Calculated properties

compound, symmetry, method, result
C28H24CoN4O10, P-1, r²SCAN+rVV10, E_hull 295 meV per atom; atomization energy per atom 5.08 eV/atom; volumetric mass density 1.71 g cm⁻³
CoHfBr6, P-31c, r²SCAN+U+rVV10, E_hull 0.0 meV per atom; volumetric mass density 5.19 g cm⁻³; formation energy with SOC -1.237 eV/atom